{"formula": "YFe2As2", "sg": "I4/mmm", "xc": "r²SCAN", "unsigned quadrupole coupling constant (QCC) of As [MHz]": 46.2, "highest pure quadrupole resonance frequency of arsenic [MHz]": 23.2}
{"formula": "trigonal KPuMo₂O₈", "sg": "P3̄m1", "xc": "r²SCAN+U", "unsigned quadrupole coupling constant (QCC) of Mo [MHz]": 0.0094, "highest pure quadrupole resonance frequency of molybdenum [MHz]": 0.0028}